Simulation summary

monoclinic ThTl2I4Cl2 [No. 12] by r²SCAN+rVV10 -> E_hull 57 meV atom⁻¹, cohesive energy Ec 3.55 eV atom⁻¹, volumetric mass density 5.90 g/cm3, SOC-corrected formation energy -1.337 eV atom⁻¹